First-principles data

CrPd12Sb3 (P4/mmm)
functional: r2SCAN
highest spin moment in any atom-centred sphere: 3.59 μB

TiV2Ga2 (P4/mbm)
functional: r2SCAN
highest spin moment in any atom-centred sphere: 1.39 μB
energy of the most stable non-altermagnetic spin configuration with respect to the most stable altermagnetic one: -13 meV per magnetic atom

RbTlMnCl$_4$ (rubidium thallium manganese chloride) (P2$_1$/m)
functional: r2SCAN+U+rVV10
highest spin moment in any atom-centred sphere: 4.28 μB

NiOBr (P4/nmm)
functional: r2SCAN+U+rVV10
highest spin moment in any atom-centred sphere: 1.60 μB

BiIrO$_4$ (bismuth iridium oxide) (C2/c)
functional: r2SCAN
highest spin moment in any atom-centred sphere: 0.53 μB
energy of the most stable non-altermagnetic spin configuration with respect to the most stable altermagnetic one: -7.6 meV per magnetic atom

Mn-Fe compound MnFe$_2$ (I4$_1$/amd)
functional: r2SCAN
highest spin moment in any atom-centred sphere: 3.49 μB
energy of the most stable non-altermagnetic spin configuration with respect to the most stable altermagnetic one: -82 meV per magnetic atom

Sc6ZnAl3 (P21/m)
functional: r2SCAN
highest spin moment in any atom-centred sphere: 0.27 μB

Ba$_2$CaCu$_2$ZnO$_6$ (P4/mmm)
functional: r2SCAN+U
highest spin moment in any atom-centred sphere: 0.55 μB